Calculated properties

| Crystal | Space group | Case | Functional | Remark | Result |
|---|---|---|---|---|---|
| trigonal Bi4As2S3 | P-3m1, No. 164 | free holes | r2SCAN with spin–orbit coupling | The undoped crystal's own electrons and holes change the coefficient by 10 μV/K or more up to 10¹⁹ per cm³ at 300 K, up to 10²⁰ at 600 K and up to 10²⁰ at 900 K, and the second set's often at heavier doping and lower temperature too. Those values hang on the gap, and on giving electrons and holes the same relaxation time. r2SCAN usually makes a gap too narrow. HSE06 gives these bands a gap of 0.10 eV | thermoelectric power at 900 K and a carrier density of 1e+21 cm⁻³ 150 uV/K |
| Ba2MgUO6 | Fm-3m | holes | r2SCAN with spin–orbit coupling | The holes are so heavy that they may hop rather than move in bands, which the calculation assumes | thermoelectric power at 900 K and a carrier density of 1e+18 cm⁻³ 856 uV/K; thermoelectric power at 900 K and a carrier density of 1e+19 cm⁻³ 658 uV/K; thermoelectric power at 900 K and a carrier density of 1e+20 cm⁻³ 459 uV/K; thermoelectric power at 900 K and a carrier density of 1e+21 cm⁻³ 258 uV/K |
| monoclinic Cu2Sr4O7 | P21/c, No. 14 | electrons as charge carriers | r2SCAN with spin–orbit coupling | The undoped crystal's own electrons and holes change the coefficient by 10 μV/K or more up to 10¹⁹ per cm³ at 900 K, and the second set's often at heavier doping and lower temperature too. Those values hang on the gap, and on giving electrons and holes the same relaxation time. r2SCAN usually makes a gap too narrow | thermoelectric power at 900 K and a carrier density of 1e+18 cm⁻³ -196 uV/K; thermoelectric power at 900 K and a carrier density of 1e+19 cm⁻³ -525 uV/K; thermoelectric power at 900 K and a carrier density of 1e+20 cm⁻³ -371 uV/K; thermoelectric power at 900 K and a carrier density of 1e+21 cm⁻³ -169 uV/K |
| trigonal PtBaTeO6 | P312, No. 149 | electrons as charge carriers | HSE06 with spin–orbit coupling | - | thermoelectric power at 900 K and a carrier density of 1e+18 cm⁻³ -759 uV/K; thermoelectric power at 900 K and a carrier density of 1e+19 cm⁻³ -561 uV/K; thermoelectric power at 900 K and a carrier density of 1e+20 cm⁻³ -365 uV/K; thermoelectric power at 900 K and a carrier density of 1e+21 cm⁻³ -181 uV/K |
| monoclinic Ba2TeO5 | C2/c, No. 15 | free holes | r2SCAN with spin–orbit coupling | The holes are so heavy that they may hop rather than move in bands, which the calculation assumes | thermoelectric power at 900 K and a carrier density of 1e+18 cm⁻³ 861 uV/K; thermoelectric power at 900 K and a carrier density of 1e+19 cm⁻³ 662 uV/K; thermoelectric power at 900 K and a carrier density of 1e+20 cm⁻³ 464 uV/K; thermoelectric power at 900 K and a carrier density of 1e+21 cm⁻³ 266 uV/K |
| trigonal SnP3O9 | P312, No. 149 | free holes | r2SCAN with spin–orbit coupling | The holes are so heavy that they may hop rather than move in bands, which the calculation assumes | thermoelectric power at 900 K and a carrier density of 1e+18 cm⁻³ 731 uV/K; thermoelectric power at 900 K and a carrier density of 1e+19 cm⁻³ 532 uV/K; thermoelectric power at 900 K and a carrier density of 1e+20 cm⁻³ 332 uV/K; thermoelectric power at 900 K and a carrier density of 1e+21 cm⁻³ 115 uV/K |
| orthorhombic RhNa3H6 | Pnma, No. 62 | electrons as charge carriers | HSE06 with spin–orbit coupling | - | thermoelectric power at 900 K and a carrier density of 1e+18 cm⁻³ -650 uV/K; thermoelectric power at 900 K and a carrier density of 1e+19 cm⁻³ -452 uV/K; thermoelectric power at 900 K and a carrier density of 1e+20 cm⁻³ -258 uV/K; thermoelectric power at 900 K and a carrier density of 1e+21 cm⁻³ -93 uV/K |
| SrZrF6 | Cmme | holes | r2SCAN with spin–orbit coupling | - | thermoelectric power at 900 K and a carrier density of 1e+18 cm⁻³ 847 uV/K; thermoelectric power at 900 K and a carrier density of 1e+19 cm⁻³ 649 uV/K; thermoelectric power at 900 K and a carrier density of 1e+20 cm⁻³ 450 uV/K; thermoelectric power at 900 K and a carrier density of 1e+21 cm⁻³ 255 uV/K |
| rhombohedral magnesium hexafluorogermanate | R-3, No. 148 | electrons as charge carriers | r2SCAN with spin–orbit coupling | - | thermoelectric power at 900 K and a carrier density of 1e+18 cm⁻³ -582 uV/K; thermoelectric power at 900 K and a carrier density of 1e+19 cm⁻³ -385 uV/K; thermoelectric power at 900 K and a carrier density of 1e+20 cm⁻³ -196 uV/K; thermoelectric power at 900 K and a carrier density of 1e+21 cm⁻³ -61 uV/K |
| monoclinic Ba5Si8O21 | C2/c, No. 15 | free holes | r2SCAN with spin–orbit coupling | The holes are so heavy that they may hop rather than move in bands, which the calculation assumes | thermoelectric power at 900 K and a carrier density of 1e+18 cm⁻³ 821 uV/K; thermoelectric power at 900 K and a carrier density of 1e+19 cm⁻³ 622 uV/K; thermoelectric power at 900 K and a carrier density of 1e+20 cm⁻³ 424 uV/K; thermoelectric power at 900 K and a carrier density of 1e+21 cm⁻³ 230 uV/K |
| Ag2ZnScF7 | Imm2 | electrons | r2SCAN with spin–orbit coupling | - | thermoelectric power at 900 K and a carrier density of 1e+18 cm⁻³ -568 uV/K; thermoelectric power at 900 K and a carrier density of 1e+19 cm⁻³ -371 uV/K; thermoelectric power at 900 K and a carrier density of 1e+20 cm⁻³ -184 uV/K |
| rhombohedral HgMgTe2 | R3m, No. 160 | free holes | HSE06 with spin–orbit coupling | - | thermoelectric power at 900 K and a carrier density of 1e+18 cm⁻³ 484 uV/K; thermoelectric power at 900 K and a carrier density of 1e+19 cm⁻³ 397 uV/K; thermoelectric power at 900 K and a carrier density of 1e+20 cm⁻³ 217 uV/K; thermoelectric power at 900 K and a carrier density of 1e+21 cm⁻³ 78 uV/K |